Calculations on F at the O position in Bi2PdZrO6 in C2 (4c position, (x, y, z) = (0.18, 0.39, 0.81), growth chemical potentials minimizing the defect's E_form) with r2SCAN with HSE06 band edges (remark: further charges may be stable) yield a formation energy with Fermi level in mid gap of 0.32 eV. Calculations on Al vacancy in Mg3Al14O24 in Cm (site 4b at 0.0 0.25 0.38, in the growth that favours it most) with r2SCAN with HSE06 band edges yield a formation energy with Fermi level in mid gap of 1.34 eV. With r2SCAN with HSE06 band edges, we obtain for an Au-on-Zn antisite in ZnAu2F8 in P21/c (at the defect's most favorable μ limit) a formation energy with Fermi level in mid gap of 0.26 eV. Calculations on Pm at the Hg position in HgZnSe2 in Pna21 (at the defect's most favorable μ limit) with r2SCAN+rVV10 with HSE06 band edges yield a formation energy with Fermi level in mid gap of 0.96 eV. With r2SCAN+rVV10 with HSE06 band edges, we obtain for N at the Se position in beta-InSe in P63/mmc (at the defect's most favorable μ limit) a formation energy with Fermi level in mid gap of 2.33 eV. With r2SCAN+rVV10 with HSE06 band edges, we obtain for Ba on K's site in K2AgSbS4 in Pnn2 (site 2a at 0 0 0, in the growth that favours it most) a formation energy with Fermi level in mid gap of 0.80 eV. With r2SCAN with HSE06 band edges, we obtain for a Ga-on-Hg antisite in HgGa4P4Se in R3m (at the defect's most favorable μ limit) a formation energy with Fermi level in mid gap of 0.28 eV. Calculations on Li at the Zn position in CdZn3Se4 in P-43m (at the defect's most favorable μ limit) with r2SCAN with HSE06 band edges (remark: further charges may be stable) yield a formation energy with Fermi level in mid gap of 0.08 eV. With r2SCAN with HSE06 band edges, we obtain for Sb at the Se position in Cu3PSe4 in I-42m (at the defect's most favorable μ limit) (remark: further charges may be stable) a formation energy with Fermi level in mid gap of 1.36 eV. With r2SCAN+rVV10 with HSE06 band edges, we obtain for a S-on-Ge antisite in Ge4Se3S in P-1 (2i site at (0.24, 0.87, 0.38), under the growth conditions most favorable for the defect) a formation energy with Fermi level in mid gap of 1.79 eV. Calculations on the Cu interstitial in LaHPo in P-6m2 (at the defect's most favorable μ limit) with r2SCAN with HSE06 band edges yield a formation energy with Fermi level in mid gap of 0.51 eV. With r2SCAN with HSE06 band edges, we obtain for interstitial O in KAgO in I4/mmm (at the defect's most favorable μ limit) a formation energy with Fermi level in mid gap of 1.68 eV.